DFT results

crystal; symmetry; case; theory; result
WCr₃Al₂C₂; P3m1; -; PBEsol+DMFT; γ_el 17.672 mJ/(mol K²)
Co₂Ga₂Se₅; P3̄m1; at 4.5 GPa; PBEsol+DMFT; γ_el 42.273 mJ/(mol K²)
La4Cd3In; R-3m; -; r2SCAN; "convex hull distance ΔE_hull 5 meV/atom; cohesive energy per atom 3.11 eV atom⁻¹; D(E_F) 0.94 per eV per atom; unrenormalized Sommerfeld coefficient γ_0 17.84 mJ/(mol K²); ρ_calc 6.83 g/cc"
Ba2Au2Ge; C2/m; -; r2SCAN; "convex hull distance ΔE_hull 46 meV/atom; cohesive energy per atom 3.69 eV atom⁻¹; D(E_F) 0.37 per eV per atom; unrenormalized Sommerfeld coefficient γ_0 4.40 mJ/(mol K²); ρ_calc 7.98 g/cc; formation energy per atom including spin-orbit coupling -0.731 eV atom⁻¹"
Sc₂ZrS₃; P6₃/mmc; -; r2SCAN; "convex hull distance ΔE_hull 90 meV/atom; cohesive energy per atom 5.71 eV atom⁻¹; D(E_F) 0.38 per eV per atom; unrenormalized Sommerfeld coefficient γ_0 5.34 mJ/(mol K²); ρ_calc 4.33 g/cc"
SrNi₂Ge; P6₃/mmc; -; r2SCAN; "convex hull distance ΔE_hull 2 meV/atom; cohesive energy per atom 4.16 eV atom⁻¹; D(E_F) 0.55 per eV per atom; unrenormalized Sommerfeld coefficient γ_0 5.20 mJ/(mol K²); ρ_calc 6.06 g/cc"
La₅Si₂C₂; Pbam; -; r2SCAN; "convex hull distance ΔE_hull 0.0 meV/atom; cohesive energy per atom 5.46 eV atom⁻¹; D(E_F) 0.16 per eV per atom; unrenormalized Sommerfeld coefficient γ_0 3.33 mJ/(mol K²); ρ_calc 5.62 g/cc"
HfVWSi₆; Fmm2; -; PBEsol+DMFT; γ_el 5.355 mJ/(mol K²)